DFT results

Crystal & Theory & m*$_{DOS}$ (electrons) [m0] & CB effective density of states at 300 K [cm^-3] & Energy separation between the two lowest conduction bands [eV] & Effective hole mass [m0] & m$_{dh}$* [m0] & 300 K effective density of valence-band states N$_V$ [cm^-3] \\
\hline
monoclinic Cu$_2$SiS$_3$ & DFT (r2SCAN) & 1.6 & 5e+19 & 0.99 & 0.96 & 1.2 & 3.3e+19 \\